Within r²SCAN+U+rVV10, KPbCrCl6 (P312) is found to have a unit cell volume (Z = 1) of 261.6 Å³. PdNiGe2 (Pmc21) was studied in PBEsol, where its conventional cell volume (Z = 2) equals 115.5 Å³ and its volume per atom equals 14.44 Å³. Within r²SCAN+rVV10, CsK2Ag3P2 (R-3m, #166) is found to have a cell volume V (hexagonal axes, Z = 3) of 645.8 Å³ and a volume per atom of 26.91 Å³. Fe4Ir3Al (Immm, #71) was studied in r2SCAN, where its conventional cell volume (Z = 2) equals 210.7 Å³. Within r2SCAN, Ni5Ga4Al (P4/mmm, #123) is found to have a unit cell volume of 118.8 Å³ and a number of atoms in the cell of 10. MgIn2Se4 (magnesium indium selenide) (R-3m, #166) was studied in LDA, where its cell volume V (hexagonal axes) equals 555.1 Å³ and its number of atoms in the cell equals 21. ThCu2P2 (P-3m1, #164) was studied in r2SCAN, where its volume of the unit cell equals 90.30 Å³ and its number of atoms in the cell equals 5. Within r2SCAN, Ag3O (R-3, #148) is found to have a conventional cell volume (hexagonal axes) of 366.5 Å³ and a number of formula units Z of 6. LaCu2SnGe (I4mm, #107) was studied in r2SCAN, where its unit cell volume (10 atoms) equals 198.8 Å³ and its volume per atom equals 19.88 Å³. Within MACE-MPA-0 (machine-learned potential), KLaZr2O6 (Pmm2) is found to have a volume of the unit cell of 147.5 Å³, a number of atoms in the cell of 10 and a volume per atom of 14.75 Å³. Within r2SCAN, Ti2HgC (P63/mmc, #194) is found to have a cell volume V of 117.8 Å³ and a number of formula units Z of 2. Within optB86b-vdW+U, Mg2CdTe3 (Cmc21, #36) is found to have a unit cell volume (Z = 4) of 821.3 Å³ and a volume per atom of 34.22 Å³.